First-principles data

a learned potential (on structures that it relaxed and DFT didn't) gives Gd4Fe3O12 in P-1 (ion: Cu, by: interstitial, directions: 1) an E_m (Cu_i, lowest-barrier path, MLIP) of 4.62 eV.